{"formula": "SnRuSbO6", "sg": "P42nm", "xc": "r2SCAN meta-GGA", "m_e* in the ab plane [m_0]": 0.35, "effective mass of electrons along the crystallographic c axis [m_0]": 0.33}
{"formula": "Rb3La3US8", "sg": "R-3m", "xc": "r²SCAN+rVV10", "m_e* in the ab plane [m_0]": 2.0}
{"formula": "MgHgTe2", "sg": "Pmn21", "xc": "r²SCAN+rVV10", "conduction-band effective mass along a [m_0]": 0.10, "electron mass parallel to the b-axis [m_0]": 0.13, "effective mass of electrons along the crystallographic c axis [m_0]": 0.14}
{"formula": "RbHoSnBr6", "sg": "P312", "xc": "r²SCAN+rVV10", "m_e* in the ab plane [m_0]": 1.4, "effective mass of electrons along the crystallographic c axis [m_0]": 1.7}
{"formula": "C36H34N2NiO6", "sg": "P-1", "xc": "r²SCAN+rVV10", "electron effective mass m_e* at 23° to [110] [m_0]": 1.3, "electron effective mass m_e* at 13° to [1−10] [m_0]": 3.2}
{"formula": "BaCuHgF6", "sg": "C2", "xc": "r2SCAN meta-GGA", "electron effective mass m_e* at 4° to [101] [m_0]": 6.1}
{"formula": "Ba3Mo2O8", "sg": "C2", "xc": "r²SCAN+U", "electron mass parallel to the b-axis [m_0]": 4.1, "m_e* at 21° from c [m_0]": 5.8, "effective electron mass at 21° to the a* axis [m_0]": 39}
{"formula": "CuInZrS3", "sg": "P21/m", "xc": "r2SCAN meta-GGA", "electron mass parallel to the b-axis [m_0]": 0.43, "electron effective mass m_e* at 9° from a [m_0]": 1.5, "electron effective mass in a direction tilted 9 degrees from the perpendicular to the ab plane [m_0]": 11}
{"formula": "CsI2", "sg": "I4/mmm", "xc": "r²SCAN+rVV10", "m_e* in the ab plane [m_0]": 5.8, "effective mass of electrons along the crystallographic c axis [m_0]": 0.40}
{"formula": "C14H22N8O12", "sg": "P-1", "xc": "r²SCAN+rVV10", "effective electron mass at 18° to the a* axis [m_0]": 6.0, "effective mass of electrons at an angle of 10° to the crystallographic b axis [m_0]": 15, "electron effective mass in a direction tilted 10 degrees from the perpendicular to the ab plane [m_0]": 32}
{"formula": "FeSbO2Cl", "sg": "P1", "xc": "r²SCAN+U+rVV10", "electron effective mass m_e* at 33° to [1−1−1] [m_0]": 3.6, "electron effective mass m_e* at 5° to [110] [m_0]": 4.4, "m_e* at 19° from c [m_0]": 7.7}
{"formula": "MgPdF6", "sg": "P-31c", "xc": "r2SCAN meta-GGA", "m_e* in the ab plane [m_0]": 5.0, "effective mass of electrons along the crystallographic c axis [m_0]": 2.4}